{"formula": "rock salt CaS", "xc": "r2SCAN meta-GGA", "electrons per atom (filled shells, S 3p)": 5.4, "band centre from the valence band top (filled shells, S 3p) [eV]": -1.42}
{"formula": "ScPd9Bi2", "sg": "P4/mmm, no. 123", "xc": "r2SCAN meta-GGA", "shear modulus [GPa]": 49.4, "Young's modulus [GPa]": 133, "Poisson ratio": 0.35, "density [g/cm³]": 11.8, "hydrostatic bulk modulus [GPa]": 147, "universal anisotropy index": 0.14}
{"formula": "Na2MgSiO4", "sg": "Pc, no. 7", "xc": "r2SCAN meta-GGA", "formation energy [eV/atom]": -2.7}
{"formula": "PbFe4As10O22", "sg": "P-1", "case": "+1% biaxial strain in the (001) plane, other dimensions held", "xc": "r2SCAN+rVV10", "remark": "not the ground state; without LO-TO splitting", "highest zone-center phonon [cm-1]": 803}
{"formula": "AgCdGaSe3", "sg": "Cm, no. 8", "xc": "HSE06 hybrid DFT", "formation energy [eV/atom]": -0.6}
{"formula": "Pnma TiSi(001) on Pa-3 MgSe2(110)", "xc": "r2SCAN+rVV10", "remark": "this method failed a lab check: work of separation", "work of separation [J/m²]": 1.67}
{"formula": "Ca2Pt3O8", "sg": "C2/m, no. 12", "xc": "r2SCAN meta-GGA", "shear modulus [GPa]": 44.4, "Young's modulus [GPa]": 120, "Poisson ratio": 0.35, "density [g/cm³]": 7.74, "hydrostatic bulk modulus [GPa]": 128, "universal anisotropy index": 0.61}
{"formula": "NiRe2O8", "sg": "C2/m", "xc": "r2SCAN+U+rVV10", "elastic constant (C11) [GPa]": 71.8, "elastic constant (C12) [GPa]": 25.0, "elastic constant (C13) [GPa]": 2.5, "elastic constant (C22) [GPa]": 120, "elastic constant (C23) [GPa]": 23.4, "elastic constant (C33) [GPa]": 13.3}
{"formula": "SeS2", "sg": "C2", "case": "electrons", "xc": "HSE06 + spin-orbit coupling", "highest power factor over relaxation time (300 K) [×10¹⁰ W/(m K² s)]": 15, "highest power factor over relaxation time (600 K) [×10¹⁰ W/(m K² s)]": 45, "highest power factor over relaxation time (900 K) [×10¹⁰ W/(m K² s)]": 71}
{"formula": "Y5BiSe4", "sg": "C2/m, no. 12", "xc": "r2SCAN+rVV10", "elastic constant (C11) [GPa]": 110, "elastic constant (C12) [GPa]": 76.0, "elastic constant (C13) [GPa]": 51.7, "elastic constant (C22) [GPa]": 128, "elastic constant (C23) [GPa]": 34.5, "elastic constant (C33) [GPa]": 150}
{"formula": "ordered Sn0.5Ge0.5O2", "sg": "Cmmm, no. 65", "case": "O-site Cl, site multiplicity 4, Wyckoff letter i, coordinates 0, 0.32, 0", "xc": "HSE06 hybrid DFT", "transition level above valence band (+1/0) [eV]": 2.95, "transition level below conduction band (+1/0) [eV]": 0.02}
{"formula": "HgNi", "sg": "Pm-3m, no. 221", "case": "ε_biax = -0.75% in the (001) plane", "xc": "vdW-DF2", "remark": "without LO-TO splitting", "highest zone-center phonon [cm-1]": 130}
{"formula": "Cu3Nb2O8", "sg": "P-1", "xc": "r2SCAN meta-GGA", "remark": "not the ground state", "lowest optical phonon at the zone centre (negative if imaginary) [cm⁻¹]": 107.5}
{"formula": "Cd3In", "sg": "Pm-3m", "xc": "r2SCAN meta-GGA", "reflectance (450 nm) [%]": 89, "reflectance (550 nm) [%]": 90, "reflectance (633 nm) [%]": 91, "reflectance (650 nm) [%]": 91}
{"formula": "CaCu3P2", "sg": "C2/m, no. 12", "xc": "r2SCAN meta-GGA", "field gradient Vzz (Ca) [×10²¹ V/m²]": -0.62, "field gradient's asymmetry (Ca)": 0.14, "quadrupole coupling size (Ca) [MHz]": 0.613, "highest NQR line (Ca) [MHz]": 0.131}
{"formula": "BaSrAuSi3", "sg": "Fmmm, no. 69", "xc": "r2SCAN meta-GGA", "resistivity times mean free path along worst axis [×10⁻¹⁶ Ω m²]": 149}
{"formula": "YAsS3", "sg": "Ama2, no. 40", "xc": "r2SCAN+rVV10", "vibrational free energy (50 K) [meV/atom]": 36, "vibrational free energy (100 K) [meV/atom]": 31, "vibrational free energy (200 K) [meV/atom]": 13, "vibrational free energy (298 K) [meV/atom]": -16, "vibrational free energy (600 K) [meV/atom]": -147, "vibrational free energy (1000 K) [meV/atom]": -379}
{"formula": "Y5Ru4Ag", "sg": "P4/mmm, no. 123", "xc": "r2SCAN meta-GGA", "mean Bader basin volume (Y) [Å³]": 14.9, "mean Bader basin volume (Ru) [Å³]": 25.5, "mean Bader basin volume (Ag) [Å³]": 27.6}
{"formula": "Co3InGe2", "sg": "P6/mmm", "xc": "r2SCAN meta-GGA", "quadrupole coupling size (In) [MHz]": 751, "highest NQR line (In) [MHz]": 125, "field gradient Vzz (Ge) [×10²¹ V/m²]": -14.6, "field gradient's asymmetry (Ge)": 0.05, "quadrupole coupling size (Ge) [MHz]": 69.3, "highest NQR line (Ge) [MHz]": 11.5}
{"formula": "BeCdGe2P4", "sg": "I-4", "case": "Li on Cd's site, in the growth that favours it most", "xc": "r2SCAN with HSE06 band edges", "formation energy with Fermi level in mid gap [eV]": 0.34}
{"formula": "wurtzite-stannite Cu2HgSiS4", "xc": "B1WC", "theoretical smallest direct gap [eV]": 1.595}
{"formula": "K4YAc3O8", "sg": "R-3m, no. 166", "xc": "r2SCAN shifted to the HSE06 gap + spin-orbit coupling", "refractive index at 589 nm (across c)": 1.89, "refractive index at 589 nm (along c)": 1.80}
{"formula": "Sr2La4Sn3O2", "sg": "I4/mmm", "xc": "r2SCAN meta-GGA", "field gradient Vzz (Sr) [×10²¹ V/m²]": -2.78, "field gradient's asymmetry (Sr)": 0.00, "quadrupole coupling size (Sr) [MHz]": 20.5, "highest NQR line (Sr) [MHz]": 3.41, "field gradient Vzz (La) [×10²¹ V/m²]": -7.89, "field gradient's asymmetry (La)": 0.52}
{"formula": "Ba2Pt4Zn3Ga", "sg": "P-4m2, no. 115", "xc": "r2SCAN meta-GGA", "field gradient Vzz (Ba) [×10²¹ V/m²]": 2.01, "field gradient's asymmetry (Ba)": 0.63, "quadrupole coupling size (Ba) [MHz]": 11.5, "highest NQR line (Ba) [MHz]": 6.09, "field gradient Vzz (Ga) [×10²¹ V/m²]": 0.04}